{"compound": "rhombohedral MgMn₂(BO₃)₂", "space_group": "R3̄", "method": "r²SCAN+U shifted to the HSE06 gap", "energy at which direct absorption first reaches 1 per micrometre [eV]": 5.74, "calculated E_onset − Eg [eV]": 0.84, "energy at which direct absorption first reaches 10 per micrometre [eV]": 5.85, "direct contribution to the absorption coefficient at 589 nm [per μm]": 0.00, "ideal PCE at 0.5 μm absorber thickness (direct transitions only) [%]": 0.0}
{"compound": "monoclinic Ta₂NiSe₄S₂", "space_group": "C2/m", "method": "r²SCAN+rVV10", "K0 [GPa]": 45}
{"compound": "Mg3Cu2In", "space_group": "P4/mmm", "method": "DFT-PBEsol", "electronic DOS in a window of about ±0.2 eV centered on the Fermi energy [states/eV per atom]": 0.332}
{"compound": "monoclinic La₂IrAuGa", "space_group": "P2₁/m", "method": "DFT-r2SCAN", "NN Ir–Ga separation [Å]": 2.49, "NN Au–Ga separation [Å]": 2.73, "NN La–Ir separation [Å]": 2.92}
{"compound": "HfZrO4", "space_group": "Pc", "system": "Zr vacancy, an ordered alloy", "method": "DFT-HSE06", "remark": "v_Zr(0) can rearrange into a lower defect; the host may rearrange around v_Zr(0); the host may rearrange around v_Zr(-1); v_Zr can rearrange into a lower defect", "transition level ε(0/−1) measured from the VBM [eV]": 1.53, "transition level ε(0/−1) measured down from the CBM [eV]": 4.05}
{"compound": "tetragonal K₃Zn₂F₇", "space_group": "I4/mmm", "system": "In atom occupying a Zn lattice site", "method": "r²SCAN with HSE06 band edges", "ZPL for capture of a valence-band hole (initial charge state -1) [eV]": 4.69, "relaxation energy for hole capture in charge state -1 [eV]": 2.32, "emission peak energy for radiative hole capture in charge state -1 [eV]": 2.37, "FWHM at room temperature of the luminescence from hole capture by a centre of charge -1 [eV]": 0.87}
{"compound": "Ba2CrSbO6", "space_group": "Fm-3m", "method": "PBE0", "calculated band gap [eV]": 3.53}
{"compound": "epsilon-Bi₂O₃", "system": "F atom occupying an O lattice site, site 4c at 0.25 0.25 0.49, in the growth that favours it most", "method": "r²SCAN with HSE06 band edges", "ΔHf (EF = E_VBM + Eg/2) [eV]": -0.33}
{"compound": "tetragonal BaCaAs", "space_group": "I4/mmm", "method": "r²SCAN+rVV10", "ε2^inter(0.5 eV)": 2.2, "ε2^inter(0.75 eV)": 2.5, "ε2^inter(1 eV)": 5.2, "ε2^inter(1.25 eV)": 5.2, "ε2^inter(1.5 eV)": 3.8, "ε2^inter(2 eV)": 3.8}
{"compound": "monoclinic ordered MgHf₀.₅Ti₀.₅N₂", "space_group": "P2/m", "system": "electrons in the conduction band", "method": "r²SCAN+SOC", "remark": "The undoped crystal's own electrons and holes change the coefficient by 10 μV/K or more up to 10¹⁸ per cm³ at 900 K, and the second set's often at heavier doping and lower temperature too. Those values hang on the gap, and on giving electrons and holes the same relaxation time. r2SCAN usually makes a gap too narrow. HSE06 gives these bands a gap of 1.54 eV", "thermopower S with 1e+18 carriers/cm³ at 600 K [uV/K]": -594, "thermopower S with 1e+19 carriers/cm³ at 600 K [uV/K]": -397, "thermopower S with 1e+20 carriers/cm³ at 600 K [uV/K]": -215, "thermopower S with 1e+21 carriers/cm³ at 600 K [uV/K]": -81}
{"compound": "amorphous S-Ge-As (28 at.% Ge and 21 at.% As, balance S)", "method": "DFT-HSE06", "remark": "a learned potential made the glass", "calculated energy gap excluding band tails [eV]": 2.356}
{"compound": "Ba2SnSb2", "space_group": "Immm", "system": "on the lattice of Ba2SnBi2", "method": "DFT-HSE06", "calculated band gap [eV]": 0.00}